Simulation summary

Within r²SCAN, an AuAl$_{2}$ contact to AlGaN$_{2}$ (0001) is found to have an interfacial energy of 1.64 J/m².

MgIr3 (Imm2) was studied in r²SCAN, where its ρλ figure of merit along the worst transport axis equals 20.3 ×10⁻¹⁶ Ω m².

Within r2SCAN+rVV10, C26H30N8NiS4 (P-1) is found to have a mean net atomic charge of Ni from Bader analysis of 0.53 e, a mean net atomic charge of C from Bader analysis of 0.32 e, a mean net atomic charge of N from Bader analysis of -1.29 e, a mean net atomic charge of H from Bader analysis of 0.07 e and a mean net atomic charge of S from Bader analysis of -0.16 e.

Within HSE, CsAuSe2 (P4/mbm) (at 1.5 GPa) is found to have a mean atomic volume of 31.2 Å³ per atom.

The (21$\bar{3}$4) facet of rhombohedral AlIn$_{3}$O$_{6}$ (No. 148) (In$_{2}$O$_{3}$-terminated, with In$_{2}$Al$_{2}$O$_{6}$ beneath) was studied in r²SCAN, where its surface energy per unit area equals 1.38 J/m².

orthorhombic Ba$_{2}$GaSe$_{5}$Te (No. 36) was studied in r2SCAN+rVV10, where its Ba 5d contribution to N(E$_{F}$) in states per eV per Ba atom equals 0.020, its Ga 4s contribution to N(E$_{F}$) in states per eV per Ga atom equals 0.010, its Ga 4p contribution to N(E$_{F}$) in states per eV per Ga atom equals 0.011, its Te 5s contribution to N(E$_{F}$) in states per eV per Te atom equals 0.004, its Te 5p contribution to N(E$_{F}$) in states per eV per Te atom equals 0.25 and its Se 4p contribution to N(E$_{F}$) in states per eV per Se atom equals 0.040.

ZnSnO3 (R32) was studied in LDA, where its orientationally averaged effective hole mass (harmonic average) equals 1.626 m_e, its Voigt–Reuss–Hill shear modulus equals 62.95 GPa, its VRH-averaged elastic modulus E equals 169.8 GPa, its second-order elastic constant C$_{11}$ equals 298.8 GPa and its second-order elastic constant C$_{12}$ equals 169.8 GPa.

Ca2MgPt3Si4 (P-4m2) was studied in r²SCAN, where its volume-normalised absorption cross-section of a small spherical particle in water over 400–700 nm equals 30 μm²/μm³ and its volume-normalised absorption cross-section of a small spherical particle in water over 700–1350 nm equals 5.9 μm²/μm³.

Holes in BaRh2Si9 (C2/c) was studied in r2SCAN+SOC (remark: The undoped crystal's own electrons and holes change the coefficient by 10 μV/K or more up to 10¹⁹ per cm³ at 300 K, up to 10²⁰ at 600 K and up to 10²⁰ at 900 K, and the second set's often at heavier doping and lower temperature too. Those values hang on the gap, and on giving electrons and holes the same relaxation time. HSE06 gives these bands a gap of 0.33 eV), where its thermoelectric power (TEP) at 600 K with doping of 1e+18 per cubic centimetre equals 100 μV K⁻¹, its thermoelectric power (TEP) at 600 K with doping of 1e+19 per cubic centimetre equals 137 μV K⁻¹, its thermoelectric power (TEP) at 600 K with doping of 1e+20 per cubic centimetre equals 228 μV K⁻¹ and its thermoelectric power (TEP) at 600 K with doping of 1e+21 per cubic centimetre equals 100 μV K⁻¹.

Within HSE, tetragonal Se$_{4}$SnTl$_{2}$Zn (No. 121) is found to have a computed direct gap E$_{g}$^dir of 0.96 eV, a computed band gap with SOC of 0.76 eV and a computed smallest direct gap including spin–orbit coupling (SOC) of 0.76 eV.

tetragonal MoNb$_{2}$Ru (No. 123) was studied in r²SCAN, where its L* equals 84, its a* equals 0.00, its b* coordinate in CIELAB colour space equals 4 and its colour coordinate C* (CIELAB) equals 4.

Within r²SCAN, cubic AgCr$_{4}$GaSe$_{8}$ (No. 216) is found to have a bulk modulus K of 74 GPa.

Within GGA-PBEsol, hexagonal B$_{2}$NTa$_{2}$ (No. 187) is found to have a net spin moment of 0.00 μB/atom.

Within r2SCAN+rVV10, Pm-3m ErMg(100) on P-4m2 InGaAs2(001) [zincblende (100)] (remark: this method failed a lab check: work of separation) is found to have an interface separation energy of 3.18 J/m².

trigonal CrMo$_{2}$N$_{4}$Nb (No. 156) was studied in v2-sregTM, where its R at 589 nm equals 55.84 %, its optical constant n at 589 nm equals 2.726, its k (589 nm) equals 3.287, its optical constant n at 193 nm equals 2.334 and its k (193 nm) equals 1.730.

orthorhombic Mg$_{2}$Rh$_{3}$Ti (No. 65) was studied in r²SCAN, where its real part of the dielectric function at 633 nm equals 1.3 and its imaginary permittivity ε″ at 633 nm equals 17.